DFT (r2SCAN) gives hexagonal SrAl2O4 in P63 (temperature: 600 K) a lattice thermal conductivity along the a axis of 1.3 W/(m·K), a LTC along the b-axis of 1.3 W/(m·K) and a κ_lat (c axis) of 1.7 W/(m·K).
a photovoltaic cell's simulation (drift-diffusion, with HSE06's gap and AMSET on r2SCAN's bands) predicts that HgCd4Te5 in R3m has a ηPV (450 nm laser illumination) of 16.2 %, a FF under 450 nm laser irradiation of 76 %, a short-circuit current per unit incident power under 450 nm laser illumination of 356 mA/W and an open-circuit voltage (VOC) at a laser wavelength of 450 nm of 0.60 V.
DFT (r2SCAN) predicts that HfNi2Pt in P4/mmm has an unscreened intraband plasma energy of 2.59 eV, a minimum unscreened plasma energy over polarizations of 2.25 eV, a lowest plasmon excitation energy of 9.02 eV, an onset of interband transitions of 0.66 eV, an αs (opaque sample) of 42 % and a VLT (10 nm film) of 11 %.
r2SCAN+rVV10 gives Cs3KNa2Bi2 in P3m1 a mean net atomic charge of Cs from Bader analysis of 0.60 e, a mean net atomic charge of K from Bader analysis of 0.72 e, a mean net atomic charge of Na from Bader analysis of 0.74 e and a mean net atomic charge of Bi from Bader analysis of -2.01 e.